First-principles data

MgAs₂O₆ [No. 162], electrons / r²SCAN + SOC / Seebeck coefficient at 600 K and a carrier concentration of 1e+18 cm⁻³ -465 μV/K / Seebeck coefficient at 600 K and a carrier concentration of 1e+19 cm⁻³ -270 μV/K / Seebeck coefficient at 600 K and a carrier concentration of 1e+20 cm⁻³ -105 μV/K
Tl2ZrS3 [P21/m], electrons / r²SCAN + SOC (remark: The undoped crystal's own electrons and holes change the coefficient by 10 μV/K or more up to 10¹⁸ per cm³ at 900 K, and the second set's often at heavier doping and lower temperature too. Those values hang on the gap, and on giving electrons and holes the same relaxation time. r2SCAN usually makes a gap too narrow. HSE06 gives these bands a gap of 1.31 eV) / Seebeck coefficient at 600 K and a carrier concentration of 1e+18 cm⁻³ -696 μV/K / Seebeck coefficient at 600 K and a carrier concentration of 1e+19 cm⁻³ -497 μV/K / Seebeck coefficient at 600 K and a carrier concentration of 1e+20 cm⁻³ -300 μV/K / Seebeck coefficient at 600 K and a carrier concentration of 1e+21 cm⁻³ -115 μV/K
GeTe [Pnma], electrons / r²SCAN + SOC (remark: The undoped crystal's own electrons and holes change the coefficient by 10 μV/K or more up to 10¹⁹ per cm³ at 600 K and up to 10¹⁹ at 900 K, and the second set's often at heavier doping and lower temperature too. Those values hang on the gap, and on giving electrons and holes the same relaxation time. r2SCAN usually makes a gap too narrow. HSE06 gives these bands a gap of 0.48 eV) / Seebeck coefficient at 600 K and a carrier concentration of 1e+18 cm⁻³ -113 μV/K / Seebeck coefficient at 600 K and a carrier concentration of 1e+19 cm⁻³ -287 μV/K / Seebeck coefficient at 600 K and a carrier concentration of 1e+20 cm⁻³ -148 μV/K / Seebeck coefficient at 600 K and a carrier concentration of 1e+21 cm⁻³ -58 μV/K
Cd3ZnS4 [P-43m], electrons / HSE06 + SOC / Seebeck coefficient at 600 K and a carrier concentration of 1e+18 cm⁻³ -364 μV/K / Seebeck coefficient at 600 K and a carrier concentration of 1e+19 cm⁻³ -179 μV/K / Seebeck coefficient at 600 K and a carrier concentration of 1e+20 cm⁻³ -56 μV/K
CdSrGe [No. 62], electrons / r²SCAN + SOC (remark: The undoped crystal's own electrons and holes change the coefficient by 10 μV/K or more up to 10²⁰ per cm³ at 300 K, up to 10²⁰ at 600 K and up to 10²¹ at 900 K, and the second set's often at heavier doping and lower temperature too. Those values hang on the overlap, and on giving electrons and holes the same relaxation time. r2SCAN can close a real gap. HSE06 gives these bands no gap) / Seebeck coefficient at 600 K and a carrier concentration of 1e+18 cm⁻³ -31 μV/K / Seebeck coefficient at 600 K and a carrier concentration of 1e+19 cm⁻³ -33 μV/K / Seebeck coefficient at 600 K and a carrier concentration of 1e+20 cm⁻³ -48 μV/K / Seebeck coefficient at 600 K and a carrier concentration of 1e+21 cm⁻³ -71 μV/K
Mo₃InSe₃ [No. 176], electrons / r²SCAN + SOC (remark: The undoped crystal's own electrons and holes change the coefficient by 10 μV/K or more up to 10²⁰ per cm³ at 300 K, up to 10²⁰ at 600 K and up to 10²¹ at 900 K, and the second set's often at heavier doping and lower temperature too. Those values, of which some even have their sign reversed, hang on the overlap, and on giving electrons and holes the same relaxation time. r2SCAN can close a real gap. HSE06 gives these bands no gap) / Seebeck coefficient at 600 K and a carrier concentration of 1e+19 cm⁻³ 1 μV/K / Seebeck coefficient at 600 K and a carrier concentration of 1e+21 cm⁻³ -17 μV/K
CuN₃ [No. 141], electrons / r²SCAN + SOC (remark: The undoped crystal's own electrons and holes change the coefficient by 10 μV/K or more up to 10¹⁸ per cm³ at 900 K, and the second set's often at heavier doping and lower temperature too. Those values hang on the gap, and on giving electrons and holes the same relaxation time. r2SCAN usually makes a gap too narrow. HSE06 gives these bands a gap of 2.03 eV) / Seebeck coefficient at 600 K and a carrier concentration of 1e+18 cm⁻³ -654 μV/K / Seebeck coefficient at 600 K and a carrier concentration of 1e+19 cm⁻³ -458 μV/K / Seebeck coefficient at 600 K and a carrier concentration of 1e+20 cm⁻³ -279 μV/K / Seebeck coefficient at 600 K and a carrier concentration of 1e+21 cm⁻³ -135 μV/K
Ba3Si4P6 [P21/m], electrons / r²SCAN + SOC (remark: The undoped crystal's own electrons and holes change the coefficient by 10 μV/K or more up to 10¹⁸ per cm³ at 900 K, and the second set's often at heavier doping and lower temperature too. Those values hang on the gap, and on giving electrons and holes the same relaxation time. r2SCAN usually makes a gap too narrow. HSE06 gives these bands a gap of 1.08 eV) / Seebeck coefficient at 600 K and a carrier concentration of 1e+18 cm⁻³ -541 μV/K / Seebeck coefficient at 600 K and a carrier concentration of 1e+19 cm⁻³ -347 μV/K / Seebeck coefficient at 600 K and a carrier concentration of 1e+20 cm⁻³ -166 μV/K / Seebeck coefficient at 600 K and a carrier concentration of 1e+21 cm⁻³ -44 μV/K